Computed values

According to r2SCAN0, SrCa3O4 (Pm-3m) has a static dielectric constant of 15.8.
According to r2SCAN+rVV10, Sn3PoS8 (R-3m, no. 166) has a calculated least direct gap with spin-orbit coupling of 1.51 eV.
According to HSE06, Ag3HgBr2F6 (C2/m, no. 12) has a calculated least direct gap of 1.48 eV and a calculated band gap with spin-orbit coupling of 1.42 eV.
At the optB88-vdW level, the (110) surface of Z phase (NbCrN) (10.6 Å thick film) shows a work function of 3.72 eV.
At the PBEsol level, Au4Ag (I4/mmm) shows a lowest optical phonon at the zone centre (negative if imaginary) of 48.57 cm⁻¹, a resistivity from phonons at 300 K (in the basal plane) of 2.515 μΩ cm, a resistivity from phonons at 300 K (along c) of 3.141 μΩ cm, an electron-phonon coupling constant λ of 0.169 and an electrons' mean free path at 300 K of 34.76 nm.
At the r2SCAN+rVV10 with HSE06 band edges level, a vanadium atom occupying a Na lattice site in antifluorite sodium selenide (Fm-3m, no. 225) shows an emission width at 300 K (electron capture at charge +2) of 0.46 eV.
According to r2SCAN, CaLaPd4Sn2 (P-6m2, no. 187) has an electrons per atom (filled shells, Sn 5s) of 1.4, a band centre from the Fermi level (filled shells, Sn 5s) of -7.78 eV, an electrons per atom (filled shells, Sn 5p) of 2.9 and a band centre from the Fermi level (filled shells, Sn 5p) of -2.83 eV.
According to r2SCAN with spin–orbit coupling, p-type carriers in HgC4N3H5Cl2 (P2_1/m, no. 11) has a Seebeck coefficient at 300 K (doping 1e+18 per cm³) of 624 μV/K, a Seebeck coefficient at 300 K (doping 1e+19 per cm³) of 427 μV/K, a Seebeck coefficient at 300 K (doping 1e+20 per cm³) of 240 μV/K and a Seebeck coefficient at 300 K (doping 1e+21 per cm³) of 106 μV/K.
At the r2SCAN level, CrRh2Ir5 (I4/mmm) shows a states at the Fermi level of 0.90 per eV per atom.
According to r2SCAN with spin–orbit coupling, CaSiF6 (R-3) has a valence spin splitting of 0.00 meV, a valence spin splitting coefficient α of 0.00 eV Å, a conduction spin splitting of 0.00 meV and a conduction spin splitting coefficient α of 0.00 eV Å.
At the r2SCAN level, AgAu4Zn10 (R-3m, no. 166) shows a mean Bader charge (Ag) of -0.50 e, a mean Bader charge (Au) of -0.95 e and a mean Bader charge (Zn) of 0.43 e.
According to HSE06, amorphous Si15.8La13Sc10.7O47.2N13.3 (remark: a learned potential made the glass) has a calculated gap with tail states of 4.503 eV.
According to PBEsol, Ru4Co5 (I4/mmm, no. 139) (remark: without LO-TO splitting) has a highest zone-center phonon of 269 cm-1.
According to r2SCAN, YNiSi (P63/mmc) has a mean energy of a set of vacancies of 2.27 eV.
At the r2SCAN+rVV10 level, ThIr5(10-10) on PbSe(111) shows a shortest distance across of 2.39 Å.
At the r2SCAN level, Ba2Au5Ga3 (Ibam, no. 72) shows an electrons per atom (filled shells, Ga 4p) of 2.5 and a band centre from the Fermi level (filled shells, Ga 4p) of -3.11 eV.
According to r2SCAN, a configurationally random alloy of Cu2Cd0.875Zn0.125GeS4 (Pmn2_1, no. 31) has a volume of 19.6 Å³/atom.
According to r2SCAN with HSE06 band edges, crystalline NbPd on amorphous ZrO2 with 7 O/nm² between them (remark: a learned potential made the glass; doubtful) has a hole barrier of 3.799 eV.
At the AM05+U level, LiCdBN2 (I-4m2) (on the lattice of LiMgBN2) shows an elastic constant C44 of -18.69 GPa.
According to r2SCAN, Ba6Si (Cmcm, no. 63) (remark: the magnetic order is undecided) has a largest atomic moment of 0.05 μB, a magnetisation of 0.01 T and a size of the spin polarisation at Fermi level of 37 %.
At the r2SCAN level, YbMn2As2 (P-3m1, no. 164) shows a bulk over shear modulus of 1.41, a longitudinal sound speed of 4.16 km/s, a transverse sound speed of 2.51 km/s, a mean sound speed of 2.77 km/s, a Debye temperature of 301 K and a minimum lattice thermal conductivity of 0.68 W/(m K).
According to r2SCAN, Ni6CuB2 (Immm) has an interband ε2 (0.5 eV) of 126, an interband ε2 (0.75 eV) of 73, an interband ε2 (1 eV) of 51, an interband ε2 (1.25 eV) of 43, an interband ε2 (1.5 eV) of 32 and an interband ε2 (2 eV) of 21.
At the r2SCAN+rVV10 level, C14H28Eu2N4O24 (P-1, no. 2) shows a calculated least direct gap of 0.68 eV.
At the r2SCAN+rVV10 level, NiAl(110) on TiO2(100) [P4_2/mnm], coincidence cell 2 (remark: this method failed a lab check: work of separation) shows a work of separation of 0.809 J/m².
At the r2SCAN level, Y8C3OSe4 (R-3m) shows an interband ε2 (0.5 eV) of 4.1, an interband ε2 (0.75 eV) of 1.1, an interband ε2 (1 eV) of 0.97, an interband ε2 (1.25 eV) of 0.66, an interband ε2 (1.5 eV) of 0.71 and an interband ε2 (2 eV) of 5.3.
According to r2SCAN with HSE06 band edges, a F atom occupying an O lattice site in Sr2CaO3 (P-3m1, no. 164) (2d (1/3, 2/3, z) with z = 0.85) has a transition level above valence band (+1/0) of 4.84 eV and a transition level below conduction band (+1/0) of 0.03 eV.
According to HSE06, Ca2HfS4 (Pbam) has a calculated band gap of 2.35 eV.
According to r2SCAN+rVV10, La8NTe3S3 (R-3m, no. 166) has a formation energy of -1.87 eV/atom.
According to r2SCAN, ordered PbS0.25Te0.75 (C2/m, no. 12) has a volume of 32.6 Å³/atom.
At the HSE06 level, anhydrite (calcium sulfate) shows a calculated smallest direct gap of 8.602 eV.
According to r2SCAN+rVV10, ZnF2·2H2O (C2/m, no. 12) has a distance to the next valence band of 0.08 eV.
At the r2SCAN+rVV10 level, NbSeS (P-3m1) shows a volume of 21.0 Å³/atom.